{"compound": "monoclinic Ni3Sn4(20-1)/orthorhombic SnS(100)", "method": "r2SCAN+rVV10 with HSE06 band edges", "remark": "this method failed a lab check: a barrier's change between two metals on one substrate", "Schottky barrier to the conduction band [eV]": 0.75, "Schottky barrier to the valence band [eV]": 0.48}
{"compound": "ScB12/GaN(000-1) interface", "method": "r2SCAN with HSE06 band edges", "remark": "this method failed its lab check", "Schottky barrier to the conduction band [eV]": 0.36, "Schottky barrier to the valence band [eV]": 2.79}
{"compound": "P4/mbm Mo3B2(201) on I-42d CuAlTe2(110)", "method": "r2SCAN+rVV10 with HSE06 band edges", "remark": "this method failed a lab check: a barrier's change between two metals on one substrate", "Schottky barrier to the conduction band [eV]": 1.20, "Schottky barrier to the valence band [eV]": 0.913}
{"compound": "rhombohedral LiPb(01-12)/rhombohedral RbLaS2(10-14)", "method": "r2SCAN+rVV10 with HSE06 band edges", "remark": "this method failed a lab check: a barrier's change between two metals on one substrate", "Schottky barrier to the conduction band [eV]": 0.85, "Schottky barrier to the valence band [eV]": 2.58}